First-principles data

formula	symmetry	case	functional	result	observed
Al$_2$BaSiS$_6$	P1	at 300 K	r2SCAN	lattice thermal conductivity along the a axis within a single 100 nm grain 1.0 W/m·K; single-grain lattice thermal conductivity κ$_l$ (b axis, 100 nm grain) 1.1 W/m·K; grain-interior phonon thermal conductivity parallel to c at 100 nm grain size 0.95 W/m·K	-
VMo2Cr	Fm-3m	-	r2SCAN	atomic volume 13.9 Å3/atom	-
Al$_{17}$Lu$_4$Gd$_8$Si$_3$O$_{45}$N$_3$	P1	-	r2SCAN	calculated E$_g$ 3.85 eV	-
Cu$_6$Y$_2$La	P6/mmm	-	r2SCAN	spectral position of the reflectivity minimum 490 nm; reflectance at the dip 40 %	-
IrPd$_3$Se$_8$	R-3m	-	r2SCAN+rVV10	D(E$_F$) with spin-orbit interaction 0.39 per eV per atom	-
WScAcO$_6$	P-31c	-	r2SCAN	principal EFG component V$_{zz}$ at the W site -0.024 ×10²¹ V/m²; η of the EFG at W 0.00; principal EFG component V$_{zz}$ at the O site 1.28 ×10²¹ V/m²; η of the EFG at O 0.92; O NQCC (absolute value) 0.791 MHz; highest-frequency O NQR line 0.212 MHz	-
ScHfRuIr	F-43m	-	r2SCAN	K$_0$ 195 GPa	-
Co$_2$AgK$_3$Br$_8$	P-3m1	-	r2SCAN+U+rVV10	effective mass of electrons 9.10 m_e	-
ZnPtNiCa$_2$	Imm2	-	r2SCAN	Ni 3d PDOS per atom integrated over occupied states 9.1; barycentre of the filled part of the Ni 3d band referenced to the Fermi energy -1.41 eV; Pt 5d PDOS per atom integrated over occupied states 9.4; barycentre of the filled part of the Pt 5d band referenced to the Fermi energy -3.29 eV; Zn 3d PDOS per atom integrated over occupied states 10; barycentre of the filled part of the Zn 3d band referenced to the Fermi energy -7.30 eV	-
Be$_2$Ge$_2$As$_3$P	C2	(001) surface	r2SCAN	E$_{surf}$ 0.99 J/m2	-
pyrite-type magnesium ditelluride	-	free holes	r2SCAN+SOC	Seebeck coefficient at 900 K and a carrier concentration of 1e+18 cm⁻³ 712 uV/K; Seebeck coefficient at 900 K and a carrier concentration of 1e+19 cm⁻³ 518 uV/K; Seebeck coefficient at 900 K and a carrier concentration of 1e+20 cm⁻³ 320 uV/K; Seebeck coefficient at 900 K and a carrier concentration of 1e+21 cm⁻³ 127 uV/K	-
SnHfAg$_2$	P4/mmm	-	r2SCAN	silver 4d density of states at the Fermi energy per eV per silver atom 0.056; hafnium 5d density of states at the Fermi energy per eV per hafnium atom 0.92; tin 5s density of states at the Fermi energy per eV per tin atom 0.007; tin 5p density of states at the Fermi energy per eV per tin atom 0.17	-
WTeO6	P6/mmm	-	PET-OMat-S (machine-learned potential)	atomic volume 15.3 Å3/atom	-
Mo$_3$Nb$_5$	P4/mmm	-	r2SCAN+D3(BJ)-ATM	DOS within ~0.2 eV of E$_F$ 0.816 states/eV per atom	-
B2 TcTi	-	(110) surface	r2SCAN	E$_{surf}$ 2.64 J/m2	-
VNiO$_4$	C2/m	-	r2SCAN+U	principal EFG component V$_{zz}$ at the Ni site -2.90 ×10²¹ V/m²; η of the EFG at Ni 0.19; Ni NQCC (absolute value) 11.4 MHz; highest-frequency Ni NQR line 5.71 MHz; principal EFG component V$_{zz}$ at the V site -3.11 ×10²¹ V/m²; η of the EFG at V 0.33	-
NbH$_{10}$C$_4$OS$_2$Cl$_3$	P1	-	r2SCAN+rVV10	effective mass of electrons 10.00 m_e	-
Ag2CuAsO4	P1	F on O's site, site 1a at 0.09 0.26 0.26	HSE06	(+/0) charge transition level above the VBM 0.90 eV; (+/0) charge transition level below the CBM 0.20 eV; (0/-) charge transition level above the VBM 0.94 eV; (0/-) charge transition level below the CBM 0.16 eV	-
Pt2PdIn	P4/mmm	-	r2SCAN	unscreened Drude plasma frequency ħω_p 4.96 eV; minimum Drude plasma frequency over polarization directions 4.63 eV; lowest bulk plasmon energy 22.42 eV; −Re(ε)/Im(ε) at a wavelength of 633 nm 0.31; solar-weighted absorptance of an optically thick sample 36 %; T$_{vis}$ of a 10 nm film 19 %	-
Sc2NiRh	P4/mmm	-	r2SCAN	ε$_1$ at 633 nm -3.7; imaginary dielectric function ε$_2$(633 nm) 8.1	-
PtBa$_6$P	C2/m	-	r2SCAN+rVV10	stiffness matrix element C$_{46}$ -1.5 GPa	-
FeCuBr$_2$I$_2$	P1	-	HSE06	calculated E$_g$ 2.02 eV	-
Pt$_4$TaCa$_2$Ge$_3$	P-4m2	-	r2SCAN	E$_{form}$ -0.80 eV/atom	-
CrMg$_{14}$CaO$_{16}$	Pmmm	-	r2SCAN+U	E$_{form}$ -2.93 eV/atom	-
AgPrO$_2$	R-3m	-	r2SCAN+rVV10	atomic volume 18.8 Å3/atom	-
ZnTe (zinc telluride)	F-43m	interstitial boron (B$_{i}$) diffusion, zinc-blende, q = +1	r2SCAN	three-dimensional migration energy 0.68 eV	-
ZrLa$_3$Cs$_3$Se$_8$	R-3m	-	r2SCAN+rVV10	E$_{form}$ -1.97 eV/atom	-
InHg$_2$CsI$_4$	P1	-	r2SCAN+rVV10	E$_{form}$ -0.70 eV/atom	-
NaCl-type calcium telluride	-	on the r2SCAN+rVV10 structure	RPA	K$_0$ 41 GPa	bulk modulus = 42 GPa (rock-salt)
Ga$_7$Ba$_2$Ge	P-4m2	-	r2SCAN	E$_{form}$ -0.48 eV/atom	-
orthorhombic dicalcium silicide	-	(101) surface, CaSi-terminated, with Ca beneath, from the bulk band edges	HSE06	surface ionisation energy 3.22 eV	-
InS	R-3m	at 300 K	r2SCAN+rVV10	wavenumber below which vibrational modes carry 50% of the heat current 53 cm-1; wavenumber below which vibrational modes carry 90% of the heat current 95 cm-1	-